DFT results

| Crystal | Space group | Theory | Remark | Result |
|---|---|---|---|---|
| BaGeB₂Se₆ | P1 | DFT (r2SCAN) | signs depend on the cell's orientation | SHG coefficient d22 -50.5 pm/V; SHG coefficient d13 30.3 pm/V; SHG coefficient d11 -24.5 pm/V; SHG coefficient d16 18.9 pm/V; SHG coefficient d12 -10.0 pm/V; SHG coefficient d23 9.51 pm/V |
| ZnIn2TiO6 | R3 | DFT (r2SCAN) | signs depend on the cell's orientation | SHG coefficient d11 5.24 pm/V; SHG coefficient d33 -2.87 pm/V; SHG coefficient d31 -2.72 pm/V; SHG coefficient d22 -2.10 pm/V |
| PbZrO3 | Amm2 | DFT (r2SCAN) | signs depend on the cell's orientation | SHG coefficient d33 -5.71 pm/V; SHG coefficient d31 -3.88 pm/V; SHG coefficient d32 0.89 pm/V |
| Zr₃O₃N₂ | Cm | DFT (r2SCAN) | signs depend on the cell's orientation | SHG coefficient d13 -5.93 pm/V; SHG coefficient d12 3.98 pm/V; SHG coefficient d32 3.28 pm/V; SHG coefficient d11 3.13 pm/V; SHG coefficient d33 -2.61 pm/V; SHG coefficient d31 -0.51 pm/V |